First-principles data

Crystal & Space group & Theory & Result \\
\hline
NbRh$_2$Al & P4/mmm, no. 123 & DFT (PBEsol) & unit cell volume 56.99 Å³; number of formula units Z 1 \\
Y$_3$ScRh$_4$ & Im$\bar{3}$m, no. 229 & DFT (PBE) & volume of the conventional unit cell (Z = 2) 310.4 Å³ \\
TlGeSbBr$_6$ & P312, no. 149 & r2SCAN meta-GGA & cell volume 327.3 Å³; number of atoms in the cell 9; volume per atom 36.37 Å³ \\
Pt$_4$Si & P4/nmm, no. 129 & r2SCAN meta-GGA & cell volume 153.8 Å³; number of formula units Z 2 \\
MgZnO2 & P4/mmm & optB88-vdW & unit cell volume 39.31 Å³; number of formula units Z 1 \\
CrN2 & P63/mmc & MS2 & volume of the unit cell (Z = 2) 46.87 Å³ \\
SrLiSb & P6$_3$/mmc, no. 194 & r2SCAN meta-GGA & conventional cell volume (Z = 2) 169.2 Å³ \\
Y$_2$PdAl$_6$Si$_4$ & R$\bar{3}$m, no. 166 & r2SCAN meta-GGA & cell volume (hexagonal axes) 757.0 Å³; number of atoms in the cell 39; volume per atom 19.41 Å³ \\